Calculated properties

r2SCAN predicts that ZnAg₃ (Pm3̄m, No. 221) has a bulk modulus K of 104 GPa. r2SCAN predicts that a (101̄4)-oriented surface of LiErSe₂ (R3̄m, No. 166) (outermost layer LiErSe₂, subsurface LiErSe₂, from the bulk band edges) (remark: 4f levels left out) has a VBM depth below vacuum of 5.29 eV. r2SCAN gives a (101̄0)-oriented surface of Hf₃SiN₂ (P6₃/mmc, No. 194) a work function φ of 2.96 eV. r2SCAN predicts that VNiGa₂ (P4/mmm, No. 123) has a bare intraband plasma frequency ħω_p of 3.26 eV, a lowest of the three principal unscreened plasma energies of 3.19 eV, an energy of the lowest-lying plasmon of 16.55 eV, a solar energy absorption of an opaque layer of 43 %, a daylight transmittance of a 10 nm film of 17 % and a hyperbolic bandwidth of 0.00 eV. r2SCAN predicts that Hf₆MoPd (I4/mmm, No. 139) has a first-neighbor distance r(Hf–Mo) of 2.85 Å, a first-neighbor distance r(Hf–Pd) of 2.85 Å and a nearest-neighbour Hf–Hf distance of 3.06 Å. r2SCAN predicts that Ti4Ni15Zn (P4/mmm) has a ⟨q_Bader⟩(Ti) of 1.45 e, a ⟨q_Bader⟩(Ni) of -0.41 e and a ⟨q_Bader⟩(Zn) of 0.31 e. rVV10 gives V₃O₄ (I4/mmm, No. 139) (remark: doubtful) a DOS near EF (about ±0.2 eV) of 0.875 states/eV per atom, a spin polarization near EF of 29.34 % and a maximum site-projected spin moment of 1.534 Bohr magnetons. r2SCAN predicts that the 99Ru nuclear gamma resonance (NGR) spectrum of TiVRuAl (F4̄3m, No. 216) has a chemical isomer shift of Ru relative to ruthenium metal of -0.13 mm/s and an e²qQ for Ru of 0.00 mm/s. PBEsol gives Na substituting for Ge (site 2 of 2) in Ge3N4 (P31c) (1 in 12) a net spin magnetization integrated over the cell of 3 Bohr magnetons and a maximum site-projected spin moment of 0.477 Bohr magnetons. r²SCAN with HSE06 band edges predicts that Na vacancy in NaBH4 (P42/nmc) has a (+1/-1) charge transition level above the VBM of 2.70 eV and a (+1/-1) charge transition level below the CBM of 4.92 eV. vdW-DF2 predicts that Al₂AsSb (R3m, No. 160) has a hole conductivity effective mass (directional harmonic mean) of 0.209 m_e. r2SCAN predicts that Ti₄WZn₃ (P4/mmm, No. 123) has a principal component of the electric field gradient at the tungsten site of 25.3 ×10²¹ V/m² and a quadrupole asymmetry parameter for tungsten of 0.09.